Ba₂Ru₂P₂N (#12) | r2SCAN | field gradient Vzz (Ba) -4.05 ×10²¹ V/m² | field gradient's asymmetry (Ba) 0.84 | quadrupole coupling size (Ba) 23.1 MHz | highest NQR line (Ba) 12.8 MHz | field gradient Vzz (Ru) -2.25 ×10²¹ V/m² | field gradient's asymmetry (Ru) 0.54
Ti4ZnC2S (P-6m2) | SevenNet-0 (machine-learned potential) | energy of formation -1.0 eV per atom
Mg₅In₂Si₂ (#64) | r2SCAN | wavelength (dip in reflectance) 560 nm | reflectance (dip in reflectance) 61 %
CaTa2O3(PO4)2 (C2/c) | HSE06 | computed least direct gap 5.04 eV | computed band gap with spin-orbit coupling 4.96 eV | computed least direct gap with spin-orbit coupling 4.96 eV
Ca₅Ga₂Sn₅ (#12) | r2SCAN | volume 27 Å³ per atom
Ti2C (P-3m1) | r2SCAN+D3(BJ)-ATM | volume 13 Å³ per atom
Mg₂CdBr₆·12H₂O (#148) | r2SCAN+rVV10 | field gradient Vzz (Br) 10.9 ×10²¹ V/m² | field gradient's asymmetry (Br) 0.40 | quadrupole coupling size (Br) 81.4 MHz | highest NQR line (Br) 41.8 MHz
MgZn₂SSe₂ (#119) | PBEsol | bulk modulus 63 GPa